Simulation summary

Task: estimate the r2SCAN+U result for CaMnF4 (space group P4/mmm).
Answer: M_tot 0.00 μB per formula unit

Task: estimate the r2SCAN result for Li3Pd3Tl2 (space group R3m).
Answer: M_tot 0.00 μB per formula unit